Computed values

[DFT-r2SCAN] Cs₂TlSrBr₅ (P2₁): net spin moment = 0.0 Bohr magnetons per atom
[DFT-r2SCAN] Sc2HfAl2C3O2 (R3m): net spin moment = 0.0 Bohr magnetons per atom
[r²SCAN+U] double perovskite Ca₂MnReO₆ (remark: the magnetic order is undecided): net spin moment = 0.4 Bohr magnetons per atom
[DFT-r2SCAN] TcMnAl₂ (Fm-3m): net spin moment = 0.0 Bohr magnetons per atom
[r²SCAN+rVV10] Hf₂Te (C2/m): net spin moment = 0.0 Bohr magnetons per atom
[r²SCAN+rVV10] BaHg₂Tl₆ (P4/mmm): net spin moment = 0.0 Bohr magnetons per atom
[DFT-r2SCAN] LuCrF₅ (P4/mmm): net spin moment = 0.0 Bohr magnetons per atom
[DFT-r2SCAN] LaFe₃CoB₄ (Pc): net spin moment = 0.0 Bohr magnetons per atom